Calculated properties

6H-CdI2 (P-3m1), at 300 kelvin
functional: r²SCAN+rVV10
median heat-carrier speed in the least thermally conductive direction: 1.0 km/s
median lifetime of heat-carrying phonons along the direction of lowest thermal conductivity: 30 ps

CrMoSe2S2 (P-6m2), at 300 K
functional: r²SCAN+rVV10
median heat-carrier speed in the least thermally conductive direction: 1.4 km/s
median lifetime of heat-carrying phonons along the direction of lowest thermal conductivity: 79 ps

ZrCuSiAs-type LaZnAsO, at 300 kelvin
functional: DFT (r2SCAN)
median group speed of heat-carrying modes in the direction of best heat conduction: 1.9 km/s
τ_median of heat carriers along the axis of largest κ: 8.6 ps

K2EuF6 (Immm), at 300 kelvin
functional: DFT (r2SCAN)
median group speed of heat-carrying modes in the direction of best heat conduction: 2.1 km/s
τ_median of heat carriers along the axis of largest κ: 3.9 ps